Computed values

Within r2SCAN meta-GGA, CaY2Ga6 (P6/mmm) is found to have a unit-cell volume (9 atoms) of 192.6 Å³.
Within r2SCAN meta-GGA, O9 Sb2 Sr1 Ta2 (R32, no. 155) is found to have a unit cell volume (hexagonal axes) of 695.9 Å³, a number of atoms in the cell of 42 and a volume per atom of 16.57 Å³.